Computed values

| crystal | symmetry | method | result |
|---|---|---|---|
| TiPdAs | P-62m | r2SCAN | ⟨q<sub>Bader</sub>⟩(Ti) 1.41 e; ⟨q<sub>Bader</sub>⟩(Pd) -0.54 e; ⟨q<sub>Bader</sub>⟩(As) -0.87 e |
| ordered Hf<sub>0.5</sub>Zr<sub>0.5</sub>C | P4/mmm | r2SCAN | ⟨q<sub>Bader</sub>⟩(Hf) 2.06 e; ⟨q<sub>Bader</sub>⟩(Zr) 2.01 e; ⟨q<sub>Bader</sub>⟩(C) -2.03 e |
| La2MgRh2 | Immm | r2SCAN | ⟨q<sub>Bader</sub>⟩(La) 1.25 e; ⟨q<sub>Bader</sub>⟩(Mg) 1.31 e; ⟨q<sub>Bader</sub>⟩(Rh) -1.91 e |
| K<sub>3</sub>CuO<sub>2</sub> | P4<sub>1</sub>2<sub>1</sub>2 | r2SCAN | ⟨q<sub>Bader</sub>⟩(K) 0.79 e; ⟨q<sub>Bader</sub>⟩(Cu) 0.33 e; ⟨q<sub>Bader</sub>⟩(O) -1.35 e |
| La<sub>2</sub>Ni<sub>2</sub>Rh | Immm | r2SCAN | ⟨q<sub>Bader</sub>⟩(La) 1.22 e; ⟨q<sub>Bader</sub>⟩(Ni) -0.65 e; ⟨q<sub>Bader</sub>⟩(Rh) -1.13 e |
| ScPd<sub>2</sub>Zn<sub>10</sub> | Fmmm | r2SCAN | ⟨q<sub>Bader</sub>⟩(Sc) 1.58 e; ⟨q<sub>Bader</sub>⟩(Pd) -0.71 e; ⟨q<sub>Bader</sub>⟩(Zn) -0.02 e |
| Pr<sub>5</sub>C<sub>2</sub>Br<sub>9</sub> | P2<sub>1</sub>/c | r2SCAN+rVV10 | ⟨q<sub>Bader</sub>⟩(Pr) 1.88 e; ⟨q<sub>Bader</sub>⟩(C) -1.37 e; ⟨q<sub>Bader</sub>⟩(Br) -0.74 e |
| Rh<sub>3</sub>Zn | Cmmm | r2SCAN | ⟨q<sub>Bader</sub>⟩(Rh) -0.18 e; ⟨q<sub>Bader</sub>⟩(Zn) 0.53 e |
| CsHSeO3 | P-1 | r2SCAN | ⟨q<sub>Bader</sub>⟩(Cs) 0.90 e; ⟨q<sub>Bader</sub>⟩(H) 0.63 e; ⟨q<sub>Bader</sub>⟩(Se) 1.99 e; ⟨q<sub>Bader</sub>⟩(O) -1.17 e |
| La<sub>4</sub>Ru<sub>2</sub>Ag<sub>5</sub> | P2/m | r2SCAN | ⟨q<sub>Bader</sub>⟩(La) 1.36 e; ⟨q<sub>Bader</sub>⟩(Ru) -1.09 e; ⟨q<sub>Bader</sub>⟩(Ag) -0.65 e |
| Cu2FeSnSe4 | I-42m | r2SCAN | ⟨q<sub>Bader</sub>⟩(Cu) 0.43 e; ⟨q<sub>Bader</sub>⟩(Fe) 0.93 e; ⟨q<sub>Bader</sub>⟩(Sn) 1.18 e; ⟨q<sub>Bader</sub>⟩(Se) -0.74 e |
| Pd<sub>8</sub>Bi<sub>2</sub>Se | C2/m | r2SCAN | ⟨q<sub>Bader</sub>⟩(Pd) -0.14 e; ⟨q<sub>Bader</sub>⟩(Bi) 0.60 e; ⟨q<sub>Bader</sub>⟩(Se) -0.08 e |
| C<sub>12</sub>H<sub>14</sub>CuF<sub>3</sub>O<sub>2</sub> | P-1 | r2SCAN+rVV10 | ⟨q<sub>Bader</sub>⟩(Cu) 0.81 e; ⟨q<sub>Bader</sub>⟩(H) 0.05 e; ⟨q<sub>Bader</sub>⟩(C) 0.25 e; ⟨q<sub>Bader</sub>⟩(O) -1.20 e; ⟨q<sub>Bader</sub>⟩(F) -0.68 e |
| NaSrAs | Pnma | r2SCAN+rVV10 | ⟨q<sub>Bader</sub>⟩(Na) 0.77 e; ⟨q<sub>Bader</sub>⟩(Sr) 1.37 e; ⟨q<sub>Bader</sub>⟩(As) -2.14 e |
| LaAl5 | P6/mmm | r2SCAN | ⟨q<sub>Bader</sub>⟩(La) 1.29 e; ⟨q<sub>Bader</sub>⟩(Al) -0.26 e |
| Eu<sub>2</sub>Pd<sub>2</sub>In | C2/c | r2SCAN | ⟨q<sub>Bader</sub>⟩(Eu) 1.24 e; ⟨q<sub>Bader</sub>⟩(Pd) -1.08 e; ⟨q<sub>Bader</sub>⟩(In) -0.31 e |